orthorhombic Zr2MgIn (space group Cmmm) / r2SCAN / unit cell volume 175.6 Å³ / number of formula units Z 2
orthorhombic beryllium carbonate (BeCO3) (space group Ama2) / PBE / unit cell volume (20 atoms) 213.6 Å³